Simulation summary

At the PET-OMat-S (machine-learned potential) level, monoclinic intermetallic NiRu₃Al₃ [Cm, no. 8] shows a unit cell volume (14 atoms) of 186.6 Å³. According to DFT-r2SCAN, Cu3TaTe4 [P-43m] has a unit cell volume of 211.9 Å³, a number of atoms in the cell of 8 and a volume per atom of 26.49 Å³. According to GFN1-xTB (tight binding), hexagonal-diamond Ge [P63/mmc] has a volume of the conventional unit cell of 97.37 Å³ and a number of atoms in the cell of 4. According to r2SCAN+rVV10, tetragonal intermetallic CuPtPd₄Au₂ [I4/mmm, no. 139] has a cell volume (16 atoms) of 239.7 Å³.